Simulation summary

IrPd4Pt15 in No. 123; r²SCAN; Ir 5d orbital occupancy per atom: 7.9; occupied Ir 5d band center relative to the Fermi level: -3.29 eV; Pd 4d orbital occupancy per atom: 9.2; occupied Pd 4d band center relative to the Fermi level: -2.86 eV; Pt 5d orbital occupancy per atom: 8.9; occupied Pt 5d band center relative to the Fermi level: -3.39 eV
NiCu in Pnma; r²SCAN; electronic DOS at the Fermi energy: 1.20 per eV per atom
TiO2 (101) (P4_2/mnm)/BaMoO4 (101) (I4_1/a) junction; r2SCAN+rVV10 with HSE06 band edges; valence band offset Ev(TiO2) − Ev(BaMoO4): 1.37 eV; conduction band offset Ec(TiO2) − Ec(BaMoO4): -0.78 eV
double perovskite lanthanum nickel manganite in No. 14; r2SCAN+U and HSE06; high-frequency dielectric constant: 5.73; lattice contribution to the permittivity ε_latt: 17.2; refr. index: 2.39; optical birefringence: 0.032; reflectivity below the band gap: 0.169; electronic dipole polarizability: 17.1 Å³ per formula unit